We ran r2SCAN+U on CaCr(PO$_4$)$_2$ [P-3] and found that its P–O nearest-neighbor distance is 1.51 Å, its Cr–O nearest-neighbor distance is 1.89 Å and its Ca–O nearest-neighbor distance is 2.72 Å.
We ran r2SCAN+rVV10 on C16H13BrO2 [P21] and found that its C–H nearest-neighbor distance is 1.08 Å, its C–O nearest-neighbor distance is 1.21 Å, its first-neighbor distance r(C–C) is 1.34 Å and its C–Br nearest-neighbor distance is 1.87 Å.